Simulation summary

r2SCAN+rVV10 gives the (10-17) face of Ni₃Mg₂Si Laves phase (no spin) a specific surface energy of 2.2 J m⁻².